Simulation summary

formula & symmetry & method & result \\
\hline
Ba$_3$Sr$_2$Bi$_3$ intermetallic & No. 115 & DFT-PBE & unit cell volume 349.4 Å³; number of formula units Z 1; volume per atom 43.67 Å³ \\
Ti4CuHg3 & I4/mmm & MACE-MPA-0 (machine-learned potential) & volume of the conventional unit cell (16 atoms) 283.1 Å³; volume per atom 17.69 Å³ \\
Mo$_4$Rh$_3$Pt intermetallic & No. 35 & DFT-PBEsol & volume of the unit cell (Z = 2) 230.3 Å³ \\
calcium titanium niobium oxide Ca$_2$TiNbO$_6$ & No. 123 & MACE-MPA-0 (machine-learned potential) & cell volume V 125.0 Å³; number of formula units Z 1 \\
La2Bi12O14(TeO3)4TeSe2 & Fmm2 & r2SCAN+rVV10 & volume of the unit cell 3241 Å³; number of atoms in the cell 188 \\
C & No. 227 & DFT (r2SCAN) & volume of the conventional unit cell (8 atoms) 45.13 Å³ \\
antifluorite Rb$_2$S & - & DFT (r2SCAN) & volume of the conventional unit cell (12 atoms) 469.1 Å³; volume per atom 39.09 Å³ \\
CuCr$_2$TeSe$_2$Cl & No. 76 & DFT (r2SCAN) & cell volume V (28 atoms) 602.8 Å³ \\